Calculated properties

Task: estimate the hybrid DFT (HSE06) result for beryllium diphosphide (BeP$_2$) (P2$_1$/c) ((010) in-plane biaxial strain of -0.5%).
Answer: longest Be bond length in the first coordination shell 2.220 Å and strain component in the direction normal to (010) 0.221 %